Computed values

We ran DFT (PBEsol) on Heusler ScPd2In in Fm-3m, #225 and found that its crystal density is 9.068 g/cc, its average distance from each atom to its closest neighbor is 2.809 angstrom, its unit-cell parameter a is 6.487 angstrom and its mean bond length between the In site and its 8 nearest neighbours is 2.809 angstrom.